Calculated properties

Al3GaS4Te2 [Cm] was studied in DFT (PBEsol), where its shear modulus (Hill average) equals 17.37 GPa, its Young's modulus (Hill average) equals 43.14 GPa, its Poisson's ratio (Hill average) equals 0.242, its longitudinal speed of sound in a polycrystal equals 3.797 km/s, its transverse speed of sound in a polycrystal equals 2.215 km/s and its elastic Debye temperature equals 249.9 K.

Within SevenNet-l3i5 (machine-learned potential), Mo1 Nb1 W6 [P4/mmm] is found to have a shear modulus (Hill average) of 75.20 GPa, a Young's modulus (Hill average) of 206.6 GPa, an elastic constant C11 of 373.4 GPa, an elastic constant C12 of 219.2 GPa, an elastic constant C13 of 223.4 GPa and an elastic constant C33 of 367.3 GPa.

Within DFT (PBEsol), F6 Li1 Rb1 Zn1 [P312] is found to have a shear modulus (Hill average) of 8.91 GPa, a Young's modulus (Hill average) of 24.08 GPa, an elastic constant C11 of 39.49 GPa, an elastic constant C12 of 25.08 GPa, an elastic constant C13 of 18.81 GPa and an elastic constant C33 of 38.41 GPa.

As2 K1 Mg2 Na1 [P4mm] was studied in PET-OMAD-S (machine-learned potential), where its shear modulus (Hill average) equals 16.74 GPa, its Young's modulus (Hill average) equals 42.24 GPa, its elastic constant C11 equals 66.97 GPa, its elastic constant C12 equals 8.63 GPa, its elastic constant C13 equals 17.94 GPa and its elastic constant C33 equals 44.81 GPa.

Within SevenNet-0 (machine-learned potential), Ti3V3Mo2WCo3 [Imm2] is found to have a shear modulus (Hill average) of 32.93 GPa, a Young's modulus (Hill average) of 93.73 GPa, a highest zone-centre vibration of the computed cell of 257.1 cm⁻¹, an energy of mixing from TiVMoCo and TiVWCo in the F-43m structure of -3.038 meV/atom, a Poisson's ratio (Hill average) of 0.423 and a longitudinal speed of sound in a polycrystal of 5.421 km/s.

Rb2Ag2ThO4 [C2/m] was studied in SevenNet-l3i5 (machine-learned potential), where its shear modulus (Hill average) equals 18.25 GPa, its Young's modulus (Hill average) equals 48.55 GPa, its Poisson's ratio (Hill average) equals 0.330, its longitudinal speed of sound in a polycrystal equals 3.408 km/s, its transverse speed of sound in a polycrystal equals 1.717 km/s and its elastic Debye temperature equals 210.0 K.

N3 Pt2 Sb1 [P2_1] was studied in PET-MAD-S 1.6 (machine-learned potential) (remark: doubtful: it relaxed to a cell whose proportions differ from the given one's by over 8%), where its shear modulus (Hill average) equals 36.41 GPa, its Young's modulus (Hill average) equals 96.63 GPa, its Poisson's ratio (Hill average) equals 0.327, its longitudinal speed of sound in a polycrystal equals 3.740 km/s, its transverse speed of sound in a polycrystal equals 1.896 km/s and its elastic Debye temperature equals 255.8 K.

Ag5 La1 [F-43m] was studied in PET-OMat-S (machine-learned potential), where its shear modulus (Hill average) equals 20.42 GPa, its Young's modulus (Hill average) equals 56.09 GPa, its elastic constant C11 equals 98.15 GPa, its elastic constant C12 equals 61.67 GPa, its elastic constant C44 equals 22.02 GPa and its Poisson's ratio (Hill average) equals 0.373.